Simulation summary

tetragonal niobium tetratelluride (P4/mcc, no. 124); MACE-MPA-0 (machine-learned potential); volume of the conventional unit cell (Z = 2) 294.7 Å³